Calculated properties

hafnium diphosphate (HfP$_{2}$O$_{7}$) in P2$_{1}$/c, temperature: 300 | self-consistent phonons (a learned potential corrected by r2SCAN, on DFT's structure as the potential relaxed it when warm) | lowest static phonon frequency in the supercell at 300 K (SCPH, r2SCAN-corrected potential) 44 cm-1 | SCPH static frequency of the lowest cell-doubling phonon at 300 K with an r2SCAN-corrected MLIP 44 cm-1 | static-limit frequency of the softest q = 0 optical phonon at 300 K from SCPH with a machine-learned force field corrected to r²SCAN 59 cm-1 | degree of anharmonicity at 300 K with zero-point vibrations included (SCPH, ML potential corrected to r2SCAN) 0.20 | SCPH atomic volume at 300 K using an r2SCAN-corrected potential 14.32 Å3/atom | F$_{vib}$(300 K, SCPH, r2SCAN-corrected MLIP) 72.7 meV per atom
Ta$_{4}$N$_{5}$ in I4/m, temperature: 300 | self-consistent phonons (a learned potential corrected by r2SCAN, on DFT's structure as the potential relaxed it when warm) | lowest static phonon frequency in the supercell at 300 K (SCPH, r2SCAN-corrected potential) 67 cm-1 | SCPH static frequency of the lowest cell-doubling phonon at 300 K with an r2SCAN-corrected MLIP 79 cm-1 | static-limit frequency of the softest q = 0 optical phonon at 300 K from SCPH with a machine-learned force field corrected to r²SCAN 101 cm-1 | degree of anharmonicity at 300 K with zero-point vibrations included (SCPH, ML potential corrected to r2SCAN) 0.18 | SCPH atomic volume at 300 K using an r2SCAN-corrected potential 11.26 Å3/atom | F$_{vib}$(300 K, SCPH, r2SCAN-corrected MLIP) 39.4 meV per atom